DFT results

Formula & Symmetry & Functional & Unit cell volume (8 atoms) [Å³] \\
\hline
HfNb3C2P2 & P3m1 & PET-MAD-S 1.6 (machine-learned potential) & 111.8 \\